Calculated properties

Crystal & Space group & Case & Functional & Computed minimum vertical band gap [eV] \\
\hline
CdHg2SeTe2 & Imm2 & (100) surface, film 9.0 angstroms in thickness & HSE06 & 1.314 \\